Within Hartree-Fock, orthorhombic ThTeF2 (Pmmn) (under uniaxial strain of -0.8% in the [001] direction) is found to have a minimum optical phonon frequency ω_min at the Γ point (imaginary modes negative) of 63.44 1/cm.
Within r2SCAN+rVV10 and r2SCAN, orthorhombic AlBa3S4Br (Pnma) is found to have an electron Fröhlich coupling constant of 2.88, an electron polaron binding energy E_p of 79 meV, an electron polaron effective mass of 1.3 m_0, a hole–LO-phonon Fröhlich coupling α_h of 4.48, a binding energy of the hole polaron of 125 meV and a polaron-renormalised hole mass of 6.3 m_0.
trigonal Sn23Ru6Y7 (P-3m1) was studied in r2SCAN meta-GGA, where its EFG tensor eigenvalue V_zz for Ru equals 2.83 ×10²¹ V/m², its η of the EFG at Ru equals 0.32, its absolute value of the nuclear quadrupole coupling constant of ruthenium equals 31.5 MHz and its maximum ruthenium nuclear quadrupole resonance (NQR) frequency equals 9.26 MHz.
Within r2SCAN meta-GGA, Sc2Mg3Hf2 (Cmmm) (remark: elastically unstable) is found to have a ρ of 5.27 g cm⁻³.